Computed values

1. Cs2K3TlCl6 (space group C2/m): r²SCAN+rVV10 electron occupation of the 5p subshell per cesium atom 6.0, VBM-referenced center of mass of the occupied Cs 5p partial DOS -6.47 eV, electron occupation of the 3p subshell per potassium atom 6.0, VBM-referenced center of mass of the occupied K 3p partial DOS -11.49 eV, electron occupation of the 6s subshell per thallium atom 1.9, VBM-referenced center of mass of the occupied Tl 6s partial DOS -2.98 eV